Simulation summary

formula, symmetry, theory, result
orthorhombic KPtAg, Imma, r²SCAN+rVV10, net magnetic moment 0.00 μB per formula unit
triclinic Ca8Zn4Ge5Si3O28, P1, r²SCAN+rVV10, net magnetic moment 0.00 μB/formula unit